We ran PBE on Zn7Hg2S3Te6 (Cm) and found that its unit cell volume is 993.0 Å³ and its number of atoms in the cell is 36.
When monoclinic MnPS (P2_1/c) is calculated with r²SCAN, the unit cell volume is 179.2 Å³ and the number of formula units Z is 4.
When trigonal NaLu2AuO4 (P-3m1) is calculated with r2SCAN+rVV10, the unit cell volume is 112.8 Å³ and the number of atoms in the cell is 8.
We ran EAM (force field) on rhombohedral TiTaNi3Al3 (R3m) and found that its unit cell volume (hexagonal axes) is 354.2 Å³, its number of atoms in the cell is 24 and its volume per atom is 14.76 Å³.
We ran HSE06 on rhombohedral CaNiF6 (R-3) and found that its unit cell volume (hexagonal axes, Z = 3) is 326.1 Å³.
We ran LDA on monoclinic CsHI2 (C2/c) and found that its unit cell volume (Z = 4) is 654.9 Å³.
We ran r²SCAN on TaNb3Ni8Cu4 (Fmm2) and found that its unit cell volume is 792.5 Å³ and its number of formula units Z is 4.
We ran PBE on cubic YP (Fm-3m) and found that its unit cell volume is 182.4 Å³ and its number of formula units Z is 4.